Simulation summary

## Ti4InSnC2 (space group P-6m2)
r2SCAN results
unit cell volume (8 atoms): 119.5 Å³

## Cd3F2Br3Cl (space group Fmm2, no. 42)
PBEsol results
unit cell volume: 1036 Å³
number of atoms in the cell: 36

## TaV4Ga3 (space group Immm, no. 71)
PET-OMat-S (machine-learned potential) results
unit cell volume: 234.2 Å³
number of atoms in the cell: 16

## TiCuAl4 (space group Amm2, no. 38)
EAM (force field) results
unit cell volume: 193.4 Å³
number of atoms in the cell: 12

## CdSn2ZnO4 (space group P4mm, no. 99)
PBE+D3(BJ) results
unit cell volume: 135.9 Å³
number of atoms in the cell: 8
volume per atom: 16.99 Å³

## Ba2Sc2(B2O5)(BO3)2 (space group P2_1/c, no. 14)
r2SCAN results
unit cell volume: 467.0 Å³
number of formula units Z: 2
volume per atom: 12.29 Å³

## cubic magnesium metasilicate perovskite
MS-PBEl results
unit cell volume: 43.53 Å³
number of atoms in the cell: 5

## Na2PdTe2 (space group Immm, no. 71)
r2SCAN+rVV10 results
unit cell volume: 267.7 Å³
number of atoms in the cell: 10
volume per atom: 26.77 Å³

## Li6Hg3In (space group P21/m)
r2SCAN results
unit cell volume: 355.6 Å³
number of formula units Z: 2

## YRu (space group P6_3/mmc, no. 194)
optB88-vdW results
unit cell volume: 91.58 Å³
number of atoms in the cell: 4
volume per atom: 22.89 Å³

## ZnCdNi4O8 (space group I-4m2, no. 119)
PBE results
unit cell volume: 300.5 Å³
number of formula units Z: 2

## YPd2Ge2 (space group I4/mmm, no. 139)
PBEsol results
unit cell volume (Z = 2): 178.1 Å³

## Li3MgAl4 (space group P-4m2, no. 115)
PET-OMAD-S (machine-learned potential) results
unit cell volume: 133.5 Å³
number of atoms in the cell: 8

## PtAu2ZrO5 (space group Pm, no. 6)
r2SCAN results
unit cell volume: 952.6 Å³
number of formula units Z: 8

## CeNiAs (space group P6_3/mmc, no. 194)
OFR2 results
unit cell volume: 113.4 Å³
number of atoms in the cell: 6

## NiCu2Al (space group I4/mmm, no. 139)
SCAN+rVV10 results
unit cell volume (8 atoms): 91.04 Å³
volume per atom: 11.38 Å³

## W3B (space group Cmcm, no. 63)
r2SCAN results
unit cell volume (16 atoms): 212.0 Å³
volume per atom: 13.25 Å³

## hcp Mg (space group P63/mmc)
PBE results
unit cell volume (2 atoms): 45.78 Å³

## PbZn3SeTe3 (space group Amm2, no. 38)
PBEsol results
unit cell volume (Z = 2): 468.8 Å³
volume per atom: 29.30 Å³

## CdPd3O4 (space group Pm-3n, no. 223)
r2SCAN results
unit cell volume (Z = 2): 191.0 Å³
volume per atom: 11.94 Å³

## Ru3ZrSi2 (space group P-3m1, no. 164)
SCAN+rVV10 results
unit cell volume (6 atoms): 82.38 Å³
volume per atom: 13.73 Å³

## TiPtAl2 (space group P4/mmm)
LDA results
unit cell volume: 58.93 Å³
number of atoms in the cell: 4

## Au3AlGa2O6 (space group C2/m, no. 12)
r2SCAN results
unit cell volume (Z = 2): 282.3 Å³

## Eu3Ag2 (space group R-3)
r2SCAN results
unit cell volume (hexagonal axes, Z = 9): 1407 Å³